With vdW-DF-cx, we obtain for CaZn2In (P4/mmm) (remark: doubtful) a mean Fermi velocity of 8.076 10⁵ m/s.
Calculations on electrons in C11H9CuIN3O (P-1) with HSE06 + SOC yield a Seebeck coefficient at 300 K (doping 1e+18 per cm³) of -641 μV/K, a Seebeck coefficient at 300 K (doping 1e+19 per cm³) of -443 μV/K and a Seebeck coefficient at 300 K (doping 1e+20 per cm³) of -248 μV/K.